amorphous Si20.9La11.2Mg3K2.2O62.7 by r2SCAN+rVV10 (remark: a learned potential made the glass) -> harmonic specific heat at 100 K 0.222 J/g·K, harmonic specific heat at 150 K 0.323 J/g·K, harmonic specific heat at 200 K 0.401 J/g·K, harmonic specific heat at 250 K 0.463 J/g·K, harmonic specific heat at 300 K 0.513 J/g·K, harmonic specific heat at 400 K 0.585 J/g·K
amorphous Fe78B13Mo9 by r²SCAN (remark: a learned potential made the glass) -> harmonic specific heat at 500 K 0.441 J/g·K, harmonic specific heat at 600 K 0.447 J/g·K
amorphous antimony-tellurium-sulfur (15 at.% Sb, 65 at.% Te and 20 at.% S) by r2SCAN+rVV10 (remark: a learned potential made the glass) -> harmonic specific heat at 100 K 0.182 J/g·K, harmonic specific heat at 150 K 0.205 J/g·K, harmonic specific heat at 200 K 0.215 J/g·K, harmonic specific heat at 250 K 0.220 J/g·K, harmonic specific heat at 300 K 0.224 J/g·K, harmonic specific heat at 400 K 0.227 J/g·K
amorphous Zr86Bi9Ti5 oxide by r2SCAN+rVV10 (remark: a learned potential made the glass) -> harmonic specific heat at 100 K 0.169 J/g·K, harmonic specific heat at 150 K 0.264 J/g·K, harmonic specific heat at 200 K 0.338 J/g·K, harmonic specific heat at 250 K 0.392 J/g·K, harmonic specific heat at 300 K 0.431 J/g·K, harmonic specific heat at 400 K 0.480 J/g·K
amorphous W65Si29Al6 by r²SCAN (remark: a learned potential made the glass; some cells are partly ordered) -> harmonic specific heat at 500 K 0.186 J/g·K, harmonic specific heat at 600 K 0.188 J/g·K
amorphous Si54P30Ti16 oxide by r2SCAN+rVV10 (remark: a learned potential made the glass) -> harmonic specific heat at 100 K 0.266 J/g·K, harmonic specific heat at 150 K 0.411 J/g·K, harmonic specific heat at 200 K 0.532 J/g·K, harmonic specific heat at 250 K 0.633 J/g·K, harmonic specific heat at 300 K 0.717 J/g·K, harmonic specific heat at 400 K 0.844 J/g·K
amorphous germanium-antimony-tellurium-sulfur (19 at.% Ge, 36 at.% Sb, 28 at.% Te and 17 at.% S) by r2SCAN+rVV10 (remark: a learned potential made the glass) -> harmonic specific heat at 500 K 0.248 J/g·K, harmonic specific heat at 600 K 0.250 J/g·K
amorphous Si69Zr24B7 oxide by r2SCAN+rVV10 (remark: a learned potential made the glass; the cells have voids) -> harmonic specific heat at 100 K 0.237 J/g·K, harmonic specific heat at 150 K 0.364 J/g·K, harmonic specific heat at 200 K 0.468 J/g·K, harmonic specific heat at 250 K 0.555 J/g·K, harmonic specific heat at 300 K 0.627 J/g·K, harmonic specific heat at 400 K 0.735 J/g·K
amorphous silver-germanium-selenium-sulfur (10 at.% Ag, 17 at.% Ge, 45 at.% Se and 28 at.% S) by r2SCAN+rVV10 (remark: a learned potential made the glass) -> harmonic specific heat at 500 K 0.359 J/g·K, harmonic specific heat at 600 K 0.362 J/g·K
amorphous Al20.2Ge14.7Si1.8O63.3 by r2SCAN+rVV10 (remark: a learned potential made the glass) -> harmonic specific heat at 100 K 0.211 J/g·K, harmonic specific heat at 150 K 0.344 J/g·K, harmonic specific heat at 200 K 0.456 J/g·K, harmonic specific heat at 250 K 0.548 J/g·K, harmonic specific heat at 300 K 0.620 J/g·K, harmonic specific heat at 400 K 0.721 J/g·K
amorphous Si2N2O by r2SCAN+rVV10 (remark: a learned potential made the glass) -> harmonic specific heat at 500 K 0.959 J/g·K, harmonic specific heat at 600 K 1.03 J/g·K
amorphous Sb23As7Ge7Te63 by r2SCAN+rVV10 (remark: a learned potential made the glass) -> harmonic specific heat at 500 K 0.208 J/g·K, harmonic specific heat at 600 K 0.209 J/g·K
amorphous iron-nickel-boron (46 at.% Fe, 39 at.% Ni and 15 at.% B) by r²SCAN (remark: a learned potential made the glass; some cells are partly ordered) -> harmonic specific heat at 100 K 0.237 J/g·K, harmonic specific heat at 150 K 0.330 J/g·K, harmonic specific heat at 200 K 0.383 J/g·K, harmonic specific heat at 250 K 0.415 J/g·K, harmonic specific heat at 300 K 0.435 J/g·K, harmonic specific heat at 400 K 0.459 J/g·K
amorphous Si25.5Al9.4O65.1 by r2SCAN+rVV10 (remark: a learned potential made the glass) -> harmonic specific heat at 500 K 0.981 J/g·K, harmonic specific heat at 600 K 1.04 J/g·K
amorphous Si18.8P10.3K5.1O65.8 by r2SCAN+rVV10 (remark: a learned potential made the glass; the cells have voids) -> harmonic specific heat at 500 K 0.939 J/g·K, harmonic specific heat at 600 K 0.998 J/g·K
amorphous iron-niobium-silicon-boron (72 at.% Fe, 11 at.% Nb, 9 at.% Si and 8 at.% B) by r²SCAN (remark: a learned potential made the glass) -> harmonic specific heat at 500 K 0.447 J/g·K, harmonic specific heat at 600 K 0.453 J/g·K
amorphous Zn21.7In17.4Sn4.3O56.5 by r2SCAN+rVV10 (remark: a learned potential made the glass) -> harmonic specific heat at 100 K 0.192 J/g·K, harmonic specific heat at 150 K 0.274 J/g·K, harmonic specific heat at 200 K 0.336 J/g·K, harmonic specific heat at 250 K 0.380 J/g·K, harmonic specific heat at 300 K 0.412 J/g·K, harmonic specific heat at 400 K 0.450 J/g·K
amorphous copper-niobium-nickel-titanium-zirconium (25 at.% Cu, 18.8 at.% Nb, 18.8 at.% Ni, 18.8 at.% Ti and 18.8 at.% Zr) by r²SCAN (remark: a learned potential made the glass) -> harmonic specific heat at 100 K 0.228 J/g·K, harmonic specific heat at 150 K 0.286 J/g·K, harmonic specific heat at 200 K 0.313 J/g·K, harmonic specific heat at 250 K 0.326 J/g·K, harmonic specific heat at 300 K 0.335 J/g·K, harmonic specific heat at 400 K 0.343 J/g·K